According to DFT (r2SCAN), RhAsS (Pmn2_1) has an atomic volume of 16.8 Å^3/atom. According to DFT (r2SCAN), the GaCo4Mn3 (001) surface (I4/mmm) (top layer MnGa, then 2 Co) has a work function of 3.89 eV. At the r2SCAN+rVV10 level, C2/m TaAs2(20-1) on P42/mnm FeF2(110) (remark: this method failed a lab check: work of separation) shows a work of separation (WoS) of 1.09 J/m². According to r2SCAN+U, Nb2Ni4O9 (Pnna) has a ΔH_f of -2.07 eV/atom.